Q: What does r²SCAN+D3(BJ) give for AuBO₂ in C2/c?
A: The cell volume per atom is 13 Å³ per atom.

Q: What does r2SCAN give for Cs₂Na₂ThO₄ in C2/m?
A: The stiffness matrix element C11 is 52.2 GPa, the stiffness matrix element C12 is 17.9 GPa, the stiffness matrix element C13 is 19.5 GPa, the stiffness matrix element C22 is 122 GPa, the stiffness matrix element C23 is 25.4 GPa and the stiffness matrix element C33 is 99.9 GPa.

Q: What does PBEsol give for NbMoCr₃C₂ in Cm (remark: doubtful: the average over energy may be far from the value at the Fermi level itself, and can even change the other way)?
A: The density of states within about 0.2 eV of the Fermi energy is 0.648 states/eV per atom.

Q: What does WC give for TiVGe in Pmm2?
A: The density of states within about 0.2 eV of the Fermi energy is 0.734 states/eV per atom.

Task: estimate the PET-OMAD-S (machine-learned potential) result for In₆WO₁₂ in R-3 (uniaxially strained by +3.6% along [0001]).
Answer: strain-induced change in total energy 8.649 meV per atom and σ_uniaxial (tensile > 0) 5.987 GPa

Task: estimate the PBEsol result for Li₂B₄O₇ in I4₁cd.
Answer: E_form -2.5 eV per atom
Measurements on it find a formation enthalpy of -3374.4 kJ/mol (tetragonal, 298 K).

Q: What does r2SCAN give for a ScTiB₄(10-13) slab in P6/mmm?
A: The workfunction is 4.0 eV.

Q: What does r²SCAN+rVV10 shifted to the HSE06 gap give for InGeS₃ in C2/m?
A: The 589 nm refractive index for polarization 43° off the c-axis is 2.81, the refractive index along the b axis at 589 nm is 2.87 and the index of refraction at 42° to the a-axis for a wavelength of 589 nm is 2.89.

Q: What does r2SCAN give for TiVAl₂ in I4/mmm?
A: The magnitude of CQ(V) is 1.81 MHz, the maximum vanadium nuclear quadrupole resonance (NQR) frequency is 0.388 MHz, the main component Vzz of the EFG tensor at Al is -2.20 ×10²¹ V/m², the aluminum electric field gradient (EFG) asymmetry parameter is 0.00, the magnitude of CQ(Al) is 7.81 MHz and the maximum aluminum nuclear quadrupole resonance (NQR) frequency is 2.34 MHz.

Task: estimate the r²SCAN with HSE06 band edges result for an interstitial hydrogen atom in InNbO₄ in C2/m (remark: further charges may be stable).
Answer: trap level Et − Ev (0/+1) 4.08 eV, trap depth Ec − Et (0/+1) 0.97 eV, trap level Et − Ev (−1/0) 4.26 eV and trap depth Ec − Et (−1/0) 0.80 eV

Task: estimate the r2SCAN result for monoclinic Li₃Sc₂(PO₄)₃.
Answer: DOS effective mass md* of the conduction band 16 m₀, conduction band effective density of states Nc at 300 K 1.7e+21 cm⁻³, CB1–CB2 separation 0.00 eV, hole eff. mass 4.7 m₀, DOS effective mass m*_DOS (holes) 3.8 m₀ and NV (300 K) 1.9e+20 cm⁻³

Q: What does r2SCAN give for BaLaAgSe₃ in P2₁/m?
A: The photon energy at which the absorption coefficient reaches 10 μm⁻¹ is 2.888 eV, the spectral reflectance at 589 nm is 22.82 %, the real part of the complex refractive index at 589 nm is 2.829, the absorption index k at 589 nm is 0.034, the real part of the complex refractive index at 193 nm is 2.100 and the absorption index k at 193 nm is 1.699.

Q: What does r2SCAN give for Ba3AuGa in C2/m?
A: The magnetization is 0.011 T and the spin polarisation at the Fermi level is 7 %.

Task: estimate the PET-OMAD-S (machine-learned potential) result for CaMgTe2 in P4/mmm.
Answer: ΔH_mix relative to CaTe (Fm-3m) and MgTe (Fm-3m) 43.04 meV per atom

Task: estimate the r²SCAN+rVV10 result for CsAuThSe₃ in Cmcm.
Answer: Cs 5p orbital occupancy per atom 6.0, occupied Cs 5p band center relative to the valence band maximum -8.19 eV, Au 5d orbital occupancy per atom 9.6, occupied Au 5d band center relative to the valence band maximum -3.52 eV, Th 6d orbital occupancy per atom 2.4 and Th 5f orbital occupancy per atom 0.7

Q: What does HSE06 give for V₂O₂F₃ in P-1?
A: The electronic contribution to the dielectric constant is 4.30, the refractive index is 2.07, the birefringence Δn is 0.377, the below-bandgap Fresnel reflectance is 0.122 and the electronic contribution to the polarizability is 9.45 Å³ per formula unit.

Q: What does r2SCAN give for Y₄MnSn₈ in Pmm2?
A: The density of electronic states at εF is 0.36 per eV per atom.

Q: What does HSE06, corrected for spin-orbit coupling give for mixed-valence perovskite CsAuBr₃?
A: The E_form is -1.0 eV per atom.

Q: What does r2SCAN give for CaYAgIn in F-43m?
A: The unscreened Drude plasma energy is 4.37 eV, the lowest bulk plasmon energy is 10.90 eV, the solar absorptance at zero transmittance is 46 %, the luminous transmittance of a 10 nm thick film is 34 % and the absorptive part ε2 of the interband dielectric function averaged from 800 to 2500 nm is 21.

Task: estimate the r²SCAN+rVV10 result for RbHg₃Br₇ in C2/m.
Answer: net magnetic moment μ 0.0 μB/atom

Task: estimate the r²SCAN+rVV10 result for Rb₃Nb₂AsSe₁₁ in Cc.
Answer: average Bader volume of Rb 28.0 Å³, average Bader volume of Nb 13.2 Å³, average Bader volume of As 24.6 Å³ and average Bader volume of Se 32.6 Å³

Q: What does r²SCAN+rVV10 give for C12H11BrO2 in P21?
A: The main component Vzz of the EFG tensor at Br is 73.1 ×10²¹ V/m², the bromine electric field gradient (EFG) asymmetry parameter is 0.09, the magnitude of CQ(Br) is 546 MHz and the maximum bromine nuclear quadrupole resonance (NQR) frequency is 273 MHz.

Q: What does r2SCAN give for HfIrPt₂ in P4/mmm?
A: The stiffness matrix element C11 is 405 GPa, the stiffness matrix element C12 is 197 GPa, the stiffness matrix element C13 is 201 GPa, the stiffness matrix element C33 is 404 GPa, the stiffness matrix element C44 is 164 GPa and the stiffness matrix element C66 is 153 GPa.

Task: estimate the r²SCAN+rVV10 result for RbAuPaTe₃ in Cmcm.
Answer: a-axis electron effective mass 2.7 m₀, me* along b 17 m₀ and me* along c 29 m₀

Task: estimate the r²SCAN with HSE06 band edges result for a zinc antisite on the barium site in BaZnAsF in P4/nmm (growth conditions most conducive to defect formation).
Answer: ΔEf(q = 0) with the Fermi energy at the VBM 2.44 eV, ΔEf(q = -1) with the Fermi energy at the VBM 3.27 eV and ΔEf(q = -2) with the Fermi energy at the VBM 4.21 eV

Q: What does r2SCAN give for EuSnF₇ in P2₁?
A: The mh* along b is 34 m₀.

Q: What does r2SCAN give for GaH₂P₃O₁₀ in P2₁/c?
A: The Ga 4s orbital occupancy per atom is 0.5, the occupied Ga 4s band center relative to the valence band maximum is -7.28 eV, the Ga 4p orbital occupancy per atom is 0.8, the occupied Ga 4p band center relative to the valence band maximum is -5.05 eV, the H 1s orbital occupancy per atom is 0.4 and the occupied H 1s band center relative to the valence band maximum is -7.24 eV.

Q: What does r2SCAN give for Ti₄Mn₂O in Fd-3m?
A: The mass density is 5.61 g/cm3, the atomization energy per atom is 4.93 eV per atom and the D(EF) is 0.63 per eV per atom.

Task: estimate the r²SCAN+rVV10 result for hexagonal Mg (0001) grown on cubic SiGe (110) (remark: this method failed a lab check: work of separation).
Answer: W_sep 1.75 J/m2

Task: estimate the r²SCAN+rVV10 result for NaSrGeSe in P-42m.
Answer: computed band-gap energy 0.1 eV

Task: estimate the revPBE+D3 result for YB₆ in Pm-3m.
Answer: elastic stiffness c33 481 GPa, elastic stiffness c44 33.7 GPa and elastic stiffness c66 33.7 GPa

Q: What does r2SCAN give for V2WRh9 in R-3m?
A: The average partial charge on vanadium by Bader partitioning is 1.29 e, the average partial charge on tungsten by Bader partitioning is 1.11 e and the average partial charge on rhodium by Bader partitioning is -0.41 e.